Computed values

InVO2(SeO3)2 (Pm, monoclinic) by r2SCAN => electric field gradient Vzz at In 7.60 ×10²¹ V/m², asymmetry parameter η of the In EFG tensor 0.75, abs(CQ) for In 142 MHz, highest zero-field quadrupole resonance frequency of the In nuclei 22.5 MHz, electric field gradient Vzz at V -6.71 ×10²¹ V/m², asymmetry parameter η of the V EFG tensor 0.69
BaLaCu2Ge2 (P-3m1, trigonal) by r2SCAN => electric field gradient Vzz at Ba -12.6 ×10²¹ V/m², asymmetry parameter η of the Ba EFG tensor 0.00, abs(CQ) for Ba 71.8 MHz, highest zero-field quadrupole resonance frequency of the Ba nuclei 35.9 MHz, electric field gradient Vzz at La -2.09 ×10²¹ V/m², asymmetry parameter η of the La EFG tensor 0.00
Y3NiPt2In3 (P-62m, hexagonal) by r2SCAN => electric field gradient Vzz at In -2.40 ×10²¹ V/m², asymmetry parameter η of the In EFG tensor 0.60, abs(CQ) for In 44.9 MHz, highest zero-field quadrupole resonance frequency of the In nuclei 7.26 MHz
FePt5 (Amm2, orthorhombic) by r2SCAN => electric field gradient Vzz at Fe 3.73 ×10²¹ V/m², asymmetry parameter η of the Fe EFG tensor 0.18
ScHfRh2 (P4/mmm, tetragonal) by r2SCAN => electric field gradient Vzz at Sc -0.43 ×10²¹ V/m², asymmetry parameter η of the Sc EFG tensor 0.00, abs(CQ) for Sc 2.28 MHz, highest zero-field quadrupole resonance frequency of the Sc nuclei 0.488 MHz, electric field gradient Vzz at Rh 0.17 ×10²¹ V/m², asymmetry parameter η of the Rh EFG tensor 0.00
TlUSeS2 (Pmmn) by r2SCAN+rVV10 => electric field gradient Vzz at Tl 4.43 ×10²¹ V/m², asymmetry parameter η of the Tl EFG tensor 0.86, electric field gradient Vzz at Se -1.77 ×10²¹ V/m², asymmetry parameter η of the Se EFG tensor 0.62, electric field gradient Vzz at S -0.79 ×10²¹ V/m², asymmetry parameter η of the S EFG tensor 0.04
Ba3SiO (Imma, orthorhombic) by r2SCAN+rVV10 => electric field gradient Vzz at Si 0.24 ×10²¹ V/m², asymmetry parameter η of the Si EFG tensor 0.29, electric field gradient Vzz at O 0.71 ×10²¹ V/m², asymmetry parameter η of the O EFG tensor 0.46, abs(CQ) for O 0.438 MHz, highest zero-field quadrupole resonance frequency of the O nuclei 0.126 MHz
W2NiB2 (P4/mbm, tetragonal) by r2SCAN => electric field gradient Vzz at B -0.44 ×10²¹ V/m², asymmetry parameter η of the B EFG tensor 0.17, abs(CQ) for B 0.433 MHz, highest zero-field quadrupole resonance frequency of the B nuclei 0.218 MHz